compound	space group	functional	result
hexagonal NaSrSb	P6₃/mmc, No. 194	HSE06 hybrid DFT	mean atomic volume 32 Å³ per atom
ThWO4(TeO3)	P21/c	r2SCAN meta-GGA	formation energy -2.5 eV atom⁻¹